Computed values

WRh4Al3 in P4/mmm
functional: PET-OMat-S (machine-learned potential)
unit cell volume: 110.5 Å³
number of formula units Z: 1